Computed values

[SCAN+rVV10] C6H8O4 (P1): orientationally averaged effective hole mass (harmonic average) = 4.840 mₑ
[r2SCAN+rVV10] cubic arsenic triselenide (Ia-3, No. 206): magnetic moment = 0.00 μ_B/atom
[PBEsol] monoclinic Cs3KLi2P2 (Pm, No. 6), +3.38% shear strain between [001] and [010]: lowest zone-centre optic mode frequency (negative when imaginary) = 39.82 1/cm
[r2SCAN] hexagonal CaCuAs (P-6m2, No. 187): calculated bandgap = 0.00 eV
[PBEsol+DMFT] rhombohedral HfZrVS6 (R3, No. 146), neutral vanadium-on-hafnium antisite defect, 36-atom cell: largest long-lived d-shell local moment in the paramagnetic state = 1.200 μB, max. d-shell μ_inst = 2.005 μB
[r2SCAN] monoclinic LiMoO2(PO4) (P2_1/c, No. 14), at 300 K: median free path ℓ of the phonons that carry heat = 7.7 nm, median vg of heat-carrying phonons = 2.7 km s⁻¹, median relaxation time of heat-carrying phonons = 2.7 ps
[r2SCAN+rVV10 with HSE06 band edges] rutile-structured SnO2(110)–Ni(001) interface: Schottky barrier height for electrons = -0.0196 eV
[r2SCAN] monoclinic TiRuPt (Cm, No. 8): Ti 3d PDOS at EF (states/eV/Ti atom) = 0.51, Ru 4d PDOS at EF (states/eV/Ru atom) = 0.73, Pt 5d PDOS at EF (states/eV/Pt atom) = 0.22
[r2SCAN+U] tetragonal AlV2O4 (I4_1/amd, No. 141): electric field gradient asymmetry η at the aluminum nucleus = 0.00, principal EFG component Vzz at the V site = -4.39 ×10²¹ V/m², electric field gradient asymmetry η at the vanadium nucleus = 0.61
[r2SCAN] monoclinic Pd2PtGe4 (C2/m, No. 12): C44 = 52.3 GPa, C55 = 67.8 GPa, C66 = 62.1 GPa, C15 = -28.3 GPa, C25 = 5.3 GPa, C35 = -3.3 GPa
[r2SCAN] Rb4NpO5 (I4), 237Np Mössbauer spectrum: Np isomer shift relative to NpAl2 = -55 mm/s
[r2SCAN with hybrid band edges] amorphous Mg0.7Si0.3O0.95N0.24 on InAlAs2 (remark: a learned potential made the glass; this method failed its lab check): electron barrier height = 1.688 eV, hole barrier height = 2.33 eV
[HSE06 + SOC] tetragonal Al2SiO (I-42d, No. 122): intrinsic thermopower at 300 K = 22 uV/K, intrinsic thermopower at 600 K = 21 uV/K, intrinsic thermopower at 900 K = 19 uV/K
[r2SCAN] cubic CoNi (Fd-3m, No. 227): incompressibility = 220 GPa
[r2SCAN] cubic FeCo (Fd-3m, No. 227): magnetisation μ0M = 2.40 T, Fermi-level spin polarization = -59 % [observed: FeCo (phase not stated): saturation magnetisation 2.4 T (approximate value, 50% Co)]
[r2SCAN+rVV10] amorphous (SnO2)0.419(In2O3)0.163(ZnO)0.209(ZrO2)0.209 (remark: a learned potential made the glass): ion-clamped dielectric constant = 4.38, ε_static = 16.4